Simulation summary

With DFT (r2SCAN), we obtain for YMgAu4Al2 (space group R-3m) a field gradient Vzz (Al) of 1.39 ×10²¹ V/m², a field gradient's asymmetry (Al) of 0.00, a quadrupole coupling size (Al) of 4.93 MHz and a highest NQR line (Al) of 1.48 MHz. With HSE06 + spin-orbit coupling, we obtain for mobile electrons in strontium zinc tungstate (space group P21/c, No. 14) a highest power factor over relaxation time (300 K) of 16 ×10¹⁰ W/(m K² s), a highest power factor over relaxation time (600 K) of 25 ×10¹⁰ W/(m K² s) and a highest power factor over relaxation time (900 K) of 25 ×10¹⁰ W/(m K² s). Calculations on Nb2P4O15 (space group P-1) with DFT (r2SCAN) yield an electron density of states mass of 5.6 m_e, an effective density of conduction states at 300 K of 3.3e+20 per cm³, a distance to the next conduction band of 0.05 eV, a hole mass of 6.0 m_e, a hole density of states mass of 6.0 m_e and an effective density of valence states at 300 K of 3.7e+20 per cm³. Calculations on HfLuSiON glass (33.2 at.% Hf, 3.5 at.% Lu, 2.3 at.% Si, 30.5 at.% O and 30.5 at.% N) with r2SCAN+rVV10 (remark: a learned potential made the glass; this method failed its lab check; its conductivities tend to be low) yield a Allen-Feldman thermal conductivity (600 K) of 0.900 W/(m K). With hybrid DFT (HSE06), we obtain for Rb3NaIr2O8 (space group C2/m, No. 12) a calculated least direct gap of 1.91 eV. Calculations on nickel(IV) oxide (space group P63mc, No. 186) with DFT (LDA) yield a volume of 9.3 Å³/atom. With hybrid DFT (HSE06), we obtain for Pb4Zr3TiO12 (space group I4mm) a calculated band gap of 3.28 eV. Calculations on free holes in Ba2Ca2Sb2S (space group I4/mmm, No. 139) with HSE06 + spin-orbit coupling yield a Seebeck coefficient at 900 K (doping 1e+18 per cm³) of 526 μV/K, a Seebeck coefficient at 900 K (doping 1e+19 per cm³) of 398 μV/K, a Seebeck coefficient at 900 K (doping 1e+20 per cm³) of 211 μV/K and a Seebeck coefficient at 900 K (doping 1e+21 per cm³) of 68 μV/K.